Simulation summary

formula & symmetry & theory & EFG Vzz (O) [×10²¹ V/m²] & asymmetry parameter η of the O EFG tensor & O NQCC (absolute value) [MHz] & maximum oxygen nuclear quadrupole resonance (NQR) frequency [MHz] \\
\hline
CuRhO2 & P63/mmc & r2SCAN & 0.143 & 0.00 & 0.088 & 0.027 \\